First-principles data

[r²SCAN] RbNaGeF6 (P312): volume of the conventional unit cell = 155.8 Å³, number of atoms in the cell = 9, volume per atom = 17.31 Å³
[GFN1-xTB (tight binding)] ordered AlP₀.₆As₀.₄ (R3m): conventional cell volume (hexagonal axes, 30 atoms) = 644.7 Å³
[r2SCAN+rVV10] FrCoAmSe₃ (Cmcm): unit-cell volume = 734.2 Å³, number of formula units Z = 4
[PBE+U] EuAu₄Sb₁₂ (Im3̄): unit-cell volume = 974.1 Å³, number of formula units Z = 2, volume per atom = 28.65 Å³